Computed values

Formula  Symmetry  Case  Method  Remark  Result
Ba5Re3O15Cl  P6_3cm  -  r2SCAN meta-GGA  -  mean atoms-in-molecules (AIM) basin volume for Ba 23.7 Å^3; mean atoms-in-molecules (AIM) basin volume for Re 10.4 Å^3; mean atoms-in-molecules (AIM) basin volume for O 14.8 Å^3; mean atoms-in-molecules (AIM) basin volume for Cl 34.0 Å^3
AlPSe4  P-42c  -  r2SCAN with spin–orbit coupling  -  900 K thermoelectric power (TEP) without doping -422 μV K⁻¹
KTaP2  I-42d  -  r2SCAN meta-GGA  without LO-TO splitting  top zone-centre optical mode 492 cm-1
Ca2PbI6  P-31m  neutral Ca vacancy, 27-atom cell  HSE06+SOC  doubtful  total spin magnetic moment of the cell 0.000 μB
Ca2Ge3O8  C2/m  interstitial O  r2SCAN with HSE06 band edges  -  luminescence band width at 300 K for capture of a hole by the defect with charge -2 0.71 eV
Ba2Y2LiAg3  I4mm  -1% uniaxial strain along [001]  SOGGA11  -  DOS within ~0.2 eV of E_F 0.989 states/eV per atom; energy difference ΔE with respect to the unstrained lattice 0.597 meV per atom; uniaxial stress (tension positive) -0.426 GPa
Hf9Mo4Co  P6_3/mmc  -  r2SCAN meta-GGA  -  hafnium 5d occupation number per atom 3.0; barycentre of the filled part of the Hf 5d band referenced to the Fermi energy -1.70 eV; molybdenum 4d occupation number per atom 5.3; barycentre of the filled part of the Mo 4d band referenced to the Fermi energy -2.03 eV; cobalt 3d occupation number per atom 7.9; barycentre of the filled part of the Co 3d band referenced to the Fermi energy -1.98 eV
AgAlS2(101) grown on CuInS2(101), fit 2  -  -  r2SCAN+rVV10  this method missed its lab check  valence-band edge of AgAlS2 above that of CuInS2 -1.01 eV; conduction-band edge of AgAlS2 above that of CuInS2 1.16 eV
Hf4N3  R3m  point defect H_N (site 2 of 3), 8.33% H  GGA-PBEsol  -  DOS within ~0.4 eV of E_F 0.356 states/eV per atom
Zn2FeV3O8  R-3m  -  HSE06 hybrid DFT  -  calculated band gap 2.18 eV
Ca3PbS4  I4/mmm  -  r2SCAN+rVV10  -  density 3.97 g/cm³; energy relative to the most stable decomposition products 17 meV per atom; cohesive energy 4.77 eV/atom
SrPd2P3  P2_1/c  -  r2SCAN shifted to the HSE06 gap  -  n (λ = 589 nm, E at 32° to c) 3.13; index of refraction at 589 nm along a principal axis tilted 47° from a 3.80; n_b(589 nm) 4.13
Cu2Ga2Te3S  C2  at 300 K  r2SCAN+rVV10  -  phonon thermal conductivity along the a axis 8.2 W m⁻¹ K⁻¹; κ_L,b 8.0 W m⁻¹ K⁻¹; c-axis lattice thermal conductivity 8.0 W m⁻¹ K⁻¹
La5Sn4  Pnma  -  r2SCAN meta-GGA  -  La 5d contribution to N(E_F) in states per eV per La atom 0.44; La 4f contribution to N(E_F) in states per eV per La atom 0.029; Sn 5s contribution to N(E_F) in states per eV per Sn atom 0.008; Sn 5p contribution to N(E_F) in states per eV per Sn atom 0.10
SrGa2P2  P2_1/c  -  r2SCAN shifted to the HSE06 gap  -  refractive index at 589 nm for light polarized almost perpendicular to the bc plane 3.60; n (λ = 589 nm, E at 5° to c) 3.96; n_b(589 nm) 4.21
NaTlP2O6  C2/c  -  r2SCAN shifted to the HSE06 gap  -  n (λ = 589 nm, E at 19° to c) 1.71; n_b(589 nm) 1.72; index of refraction at 589 nm along a principal axis tilted 22° from a 1.74
YbPdAs  P-62m  at 4 GPa  HSE06 hybrid DFT  4f levels left out  calculated band gap 0.00 eV
CrH16C8O2Br2(010) slab  P-1  outermost layer half a plane of H, subsurface half a plane of H and HC  r2SCAN+rVV10  -  tensile surface stress τ averaged over in-plane directions 0.1 N/m
Li6SeO6  R-3  -  r2SCAN meta-GGA  -  m_n* parallel to the (001) plane 0.81 mₑ; electron effective mass along the c axis 0.55 mₑ
GeSiO4  I-4  -  r2SCAN meta-GGA  -  bulk modulus B 28 GPa
ScZrCu  I4mm  -  r2SCAN meta-GGA  -  λ at the reflectance dip 740 nm; reflectance at the dip 56 %
K2MgB4N4H20  I41/a  -  r2SCAN meta-GGA  -  bulk modulus B 14 GPa
gallium monoarsenide (GaAs)  -  O_As-H_i associate  HSE06 hybrid DFT  -  metastable (+2/+1) CTL above the VBM 0.57 eV; metastable (+2/+1) CTL below the CBM 0.78 eV; metastable (+1/0) CTL above the VBM 0.20 eV; metastable (+1/0) CTL below the CBM 1.15 eV
Zr3Ti3Ga2Si  P-62m  -  r2SCAN meta-GGA  -  maximum ρλ over the transport axes 29.2 ×10⁻¹⁶ Ω m²
antimony(III) oxide fluoride (SbOF)  Pnma  -  r2SCAN+rVV10  -  E_form -1.89 eV/atom
silver hydrogen difluoride (AgHF2)  P6_3/mmc  +2.4% biaxial strain in the (0001) plane, other dimensions held  GGA-PBEsol  -  CBM effective mass 0.56 mₑ
Sm3CoGaS7  P6_3  -  r2SCAN meta-GGA  -  electron density-of-states effective mass 5.0 mₑ; N_C (300 K) 2.8e+20 cm^-3; separation between the lowest conduction band and the next one of the same spin 0.44 eV; hole effective mass 5.7 mₑ; effective hole mass for density of states calculations 4.9 mₑ; effective valence band density of states (300 K) 2.7e+20 cm^-3
CdGa4Sb4Se  R3m  -  r2SCAN+rVV10  -  calculated band gap 0.46 eV
KLa2F7  Cmmm  -  HSE06 hybrid DFT  -  calculated band gap 7.98 eV
In2GaBi  P4/mmm  -  r2SCAN+rVV10  -  width of the hyperbolic frequency range 0.00 eV; avg. Im ε_inter for λ from 800 to 2500 nm 72
K3Cu3P2  R-3m  -  r2SCAN meta-GGA  -  K c-axis RMS displacement at 298 K 0.160 Å; square root of the mean-square displacement (MSD) of K along an axis normal to c at 298 K 0.160 Å; Cu c-axis RMS displacement at 298 K 0.128 Å; square root of the mean-square displacement (MSD) of Cu along an axis normal to c at 298 K 0.143 Å; P c-axis RMS displacement at 298 K 0.117 Å; square root of the mean-square displacement (MSD) of P along an axis normal to c at 298 K 0.133 Å
YScSe2  R-3m  -  r2SCAN meta-GGA  -  λ at the reflectance dip 410 nm; reflectance at the dip 5 %